[r2SCAN+rVV10] In2Bi2Se5 (space group P-3m1, trigonal): total spin moment = 0.00 μB/formula unit
[r2SCAN+U] NiCa4O5 (space group R-3m, rhombohedral) (remark: the magnetic order is undecided): total spin moment = 2.0 μB/formula unit